{"compound": "Sr2WO5", "space_group": "C2/c", "system": "(001) surface, ending in half a plane of O over Sr, from the bulk band edges", "method": "HSE06", "surface electron affinity (EA) [eV]": 1.57}
{"compound": "Ca6Se5S", "space_group": "C2/m", "system": "(010) surface, ending in Ca2Se2 over Ca2SeS, from the bulk band edges", "method": "HSE06", "surface electron affinity (EA) [eV]": 2.45}
{"compound": "SrCaSn(PO4)2(001) surface", "space_group": "P2_1/m", "system": "outermost layer Sn, subsurface O, from the bulk band edges", "method": "r2SCAN", "surface electron affinity (EA) [eV]": 1.19}
{"compound": "Zr2S3Se", "space_group": "C2/m", "system": "sheet, 1 layer", "method": "rVV10", "surface electron affinity (EA) [eV]": 5.32}
{"compound": "laurite (RuS2)", "system": "(110) face, outermost layer S, subsurface Ru2S2, from the bulk band edges", "method": "HSE06", "surface electron affinity (EA) [eV]": 4.37}
{"compound": "MgSnO2", "space_group": "Pmm2", "system": "nanosheet, 1 ML", "method": "r2SCAN+rVV10", "remark": "doubtful", "surface electron affinity (EA) [eV]": 1.99}
{"compound": "Cs3AlTe3(10-1) surface", "space_group": "P2_1/c", "system": "outermost layer Te, subsurface Cs, Cs, Cs and Al, from the bulk band edges", "method": "HSE06", "surface electron affinity (EA) [eV]": 1.08}
{"compound": "Zn2Ni3O8(10-10) surface", "space_group": "P6_3mc", "system": "outermost layer half a layer of O, subsurface O, from the bulk band edges", "method": "r2SCAN+U", "surface electron affinity (EA) [eV]": 6.49}
{"compound": "Sr3CoIrO6(11-20) surface", "space_group": "R-3c", "system": "outermost layer 2 Sr, subsurface 2 O, from the bulk band edges", "method": "r2SCAN", "surface electron affinity (EA) [eV]": 1.96}
{"compound": "HoAl3(BO3)4(01-12) surface", "space_group": "R32", "system": "outermost layer O, subsurface AlBO (out of HoAlB2O2), O and O, from the bulk band edges", "method": "r2SCAN", "remark": "4f levels left out", "surface electron affinity (EA) [eV]": 1.45}
{"compound": "C12H8Cl2CoN4S2(100) surface", "space_group": "P-1", "system": "outermost layer H, subsurface Cl, half a layer of C, H, C, CS (out of C2HS), 2 C, N, half a layer of H and CHN, from the bulk band edges", "method": "r2SCAN+rVV10", "surface electron affinity (EA) [eV]": 3.87}
{"compound": "Sr3BiN", "space_group": "Pm-3m", "system": "(210) surface, ending in half a plane of SrBi over Sr2N, from the bulk band edges", "method": "HSE06", "surface electron affinity (EA) [eV]": 1.96}
{"compound": "Mg3ZnO4(310) surface", "space_group": "Pm-3m", "system": "outermost layer Mg2O2, subsurface MgZnO2, from the bulk band edges", "method": "HSE06", "surface electron affinity (EA) [eV]": 1.06}
{"compound": "matlockite-type BaClF", "space_group": "P4/nmm", "system": "(100) surface, ending in BaClF over BaClF, from the bulk band edges", "method": "r2SCAN", "surface electron affinity (EA) [eV]": 0.49}
{"compound": "monoclinic ZrMo2O8(001) surface", "space_group": "C2/c", "system": "outermost layer O, subsurface O and O, from the bulk band edges", "method": "r2SCAN", "surface electron affinity (EA) [eV]": 5.08}
{"compound": "KAl2Br7(10-1) surface", "space_group": "P2_1/c", "system": "outermost layer half a layer of Br, subsurface Br, half a layer of Br and AlBr, from the bulk band edges", "method": "HSE06", "surface electron affinity (EA) [eV]": 2.73}
{"compound": "BaSb2B4O12(001) surface", "space_group": "C2/c", "system": "outermost layer half a layer of Sb, subsurface O, from the bulk band edges", "method": "r2SCAN", "surface electron affinity (EA) [eV]": 2.87}
{"compound": "Nd2Te3(100) surface", "space_group": "Pnma", "system": "outermost layer Te, subsurface Nd and Te, from the bulk band edges", "method": "HSE06", "remark": "4f levels left out", "surface electron affinity (EA) [eV]": 4.81}
{"compound": "Sr6GeO8(100) surface", "space_group": "Fm-3m", "system": "outermost layer O, subsurface Sr4O2, from the bulk band edges", "method": "r2SCAN", "surface electron affinity (EA) [eV]": 1.56}
{"compound": "B1 CsH(111) surface", "system": "outermost layer half a layer of Cs, subsurface H, from the bulk band edges", "method": "HSE06", "surface electron affinity (EA) [eV]": -0.87}
{"compound": "InV2O6(010) surface", "space_group": "C2", "system": "outermost layer V, subsurface 2 O, from the bulk band edges", "method": "HSE06", "surface electron affinity (EA) [eV]": 6.71}
{"compound": "MgTa2S4(010) surface", "space_group": "Imm2", "system": "outermost layer half a layer of Mg, subsurface 2 S, from the bulk band edges", "method": "HSE06", "surface electron affinity (EA) [eV]": 3.46}
{"compound": "Ba2P7Br(100) surface", "space_group": "P2_1/m", "system": "outermost layer Br, subsurface Ba and 2 P, from the bulk band edges", "method": "HSE06", "surface electron affinity (EA) [eV]": 3.21}
{"compound": "TlCdSb", "space_group": "Pnma", "system": "(010) surface, 7.4 Å film", "method": "rMS-RPBEl", "surface electron affinity (EA) [eV]": 3.80}